First-principles data

With r²SCAN, we obtain for intermetallic MgNi$_{2}$Sn (Fm$\bar{3}$m) a unit cell volume of 228.0 Å³ and a number of formula units Z of 4.
Calculations on LuAu3 (Pmmn) with SevenNet-0 (machine-learned potential) yield a unit cell volume (Z = 2) of 156.1 Å³ and a volume per atom of 19.51 Å³.
With PET-OMat-S (machine-learned potential), we obtain for the lutetium silver selenide LuAgSe$_{2}$ (P2/m) a volume of the unit cell (Z = 2) of 206.6 Å³ and a volume per atom of 25.82 Å³.
With r²SCAN, we obtain for intermetallic Hf$_{5}$Sn$_{3}$ (P6$_{3}$/mcm) a unit-cell volume of 349.3 Å³, a number of atoms in the cell of 16 and a volume per atom of 21.83 Å³.